Simulation summary

Crystal & Space group & System & Functional & Remark & Substitution energy [eV] \\
\hline
β2-Na2ThF6 & - & S-for-F substitution (3-fold site), 1 in 18 & SevenNet-l3i5 (machine-learned potential) & - & 5.44 \\
NiPtBi2O8 & P2/m & Sn substituting for Bi, 1 in 4 & HSE06 & doubtful: it includes the strain energy of another functional's geometry & -1.49 \\
hexagonal Gd2O3 & P-3m1 & Ce-for-Gd substitution, 1 in 12 & PET-OMat-S (machine-learned potential) & - & 0.24 \\
inverse Heusler Mn2CoGe & F-43m & Pb substituting for Ge, 1 in 8 & r2SCAN & doubtful & 1.46 \\
monoclinic Mg3SSe2 & Cc & Te-for-S substitution, 1 in 6 & PET-MAD-S 1.6 (machine-learned potential) & - & 1.38 \\
trigonal InGeO3 & P-31m & Al-for-Ge substitution, 1 in 6 & PBEsol & - & -1.14 \\
Ni3Ti-type TiPt3 & - & Bi-for-Ti substitution (site 2 of 2), 1 in 12 & optB88-vdW & doubtful: it includes the strain energy of another functional's geometry & 4.29 \\
Si3C & P-6m2 & N substituting for C, 1 in 8 & LDA & - & -0.60 \\
cubic Sc7In & Fm-3m & Lu-for-Sc substitution (next to 2 In and 10 Sc), 1 in 28 & PBEsol & - & 0.06 \\
rock-salt SnSe & Fm-3m & As-for-Se substitution, 1 in 16 & SevenNet-l3i5 (machine-learned potential) & - & 0.87 \\
hexagonal Mg14InBi & P-6m2 & Ca-for-Mg substitution (next to 1 Bi, 1 In and 10 Mg), 1 in 42 & optB88-vdW & doubtful: it includes the strain energy of another functional's geometry & -0.57 \\
LaCo2SiP & I4mm & Se substituting for P, 1 in 5 & optB88-vdW & doubtful: it includes the strain energy of another functional's geometry & 0.67 \\
monoclinic Mg2Hg2ZnS5 & Cm & I-for-S substitution (next to 2 Hg, 1 Mg and 1 Zn), 1 in 15 & r2SCAN & - & 1.34 \\
NaPd3Ge2 & Imma & Cu substituting for Pd (site 2 of 2), 1 in 18 & SevenNet-0 (machine-learned potential) & - & 0.81 \\
Mg4Zn3 & P6/mmm & Cd substituting for Mg (14-fold site), 1 in 24 & PBEsol & - & 0.02 \\
L12 TaCo3 & Pm-3m & Si substituting for Co, 1 in 24 & PET-OMat-S (machine-learned potential) & - & -0.75 \\
rhombohedral YPd4Al3 & R-3m & Ge-for-Al substitution (7-fold site), 1 in 12 & HSE06 & - & 0.59 \\
monoclinic Ga3AlP2Sb2 & C2 & Se-for-P substitution, 1 in 8 & PET-OMAD-S (machine-learned potential) & - & -0.18 \\
rhombohedral CdAlAsSe & R3m & Sn-for-Al substitution, 1 in 7 & PET-OMat-S+D3(BJ) (machine-learned potential) & - & 1.30 \\
orthorhombic YIrSn & Pnma & Pt-for-Ir substitution, 1 in 8 & PBEsol & - & -0.77 \\
CaPdSn & P31m & Ag substituting for Pd (next to 6 Ca and 3 Sn), 1 in 9 & SOGGA & doubtful: it includes the strain energy of another functional's geometry & 0.89 \\
orthorhombic CsMg2Cd2As3 & Pmmm & In-for-Cd substitution, 1 in 8 & LDA & doubtful: it includes the strain energy of another functional's geometry & 0.45 \\
rock-salt MgSe & Fm-3m & Mn substituting for Mg, 1 in 27 & PBEsol & - & 2.08 \\
wurtz-stannite Cu2HgSiS4 & - & Re-for-Hg substitution, 1 in 4 & HSE06 & - & 3.21 \\